Calculated properties

formula, symmetry, system, method, remark, result
Ca2Mn2Si4O11(OH)4·2H2O, C2, -, r²SCAN+U, -, calculated min. direct gap 1.59 eV
Sr3ZrO5, C2/m, -, r²SCAN, -, net magnetic moment μ 0.00 μ_B/atom
LiNbO3-type LiTaO3, -, Ti-for-Ta substitution (Ti_Ta), HSE06, -, (2-/1-) CTL above the VBM 4.70 eV; (2-/1-) CTL below the CBM 0.71 eV
Zr4BiSb, I4mm, -, r²SCAN, -, Im ε_inter at ħω = 0.5 eV 43; Im ε_inter at ħω = 0.75 eV 36; Im ε_inter at ħω = 1 eV 31; Im ε_inter at ħω = 1.25 eV 26; Im ε_inter at ħω = 1.5 eV 27; Im ε_inter at ħω = 2 eV 15
Li2CoSiO4, Pna21, at 300 K, r²SCAN+U, -, phonon thermal conductivity (κ_ph) 12 W/m-K; k_L (no isotope scattering) 12 W/m-K; lattice thermal conductivity including grain-boundary scattering (100 nm grains) 6.0 W/m-K; lattice heat diffusivity 4.2 mm²/s; constant-volume volumetric heat capacity ρc_v 2.76 MJ/(m³ K); heat-capacity-weighted relative anharmonic linewidth (% of phonon frequency) 1.2
CuMnIrS4, Imma, -, r²SCAN, -, electric field gradient V_zz at Cu -0.29 ×10²¹ V/m²; unsigned quadrupole coupling constant (QCC) of Cu 1.52 MHz; highest-frequency Cu NQR line 0.776 MHz; electric field gradient V_zz at Mn 0.67 ×10²¹ V/m²
a-C63H5Si32 (ρ = 2.462 g/cm³), -, -, r²SCAN+rVV10, a learned potential made the glass, harmonic vibrational heat capacity per unit mass at 500 K 1.10 J/g·K; harmonic vibrational heat capacity per unit mass at 600 K 1.19 J/g·K
Cs3Ag2O4, Cmcm, -, HSE06, -, calculated bandgap energy 2.05 eV